Simulation summary

Within Boltzmann equation in r2SCAN+U, double perovskite Ca2NiWO6 is found to have a κC/(κP + κC) at T = 300 K (r2SCAN+U phonon BTE) of 9.39 % and a mean phonon Γ/ω at 300 K (r2SCAN+U BTE) of 2.10 %.
Within Boltzmann equation in r2SCAN+U+rVV10, Li2Co3O6 in Cc is found to have a κC/(κP + κC) at T = 300 K (r2SCAN+U phonon BTE) of 7.62 % and a mean phonon Γ/ω at 300 K (r2SCAN+U BTE) of 2.02 %.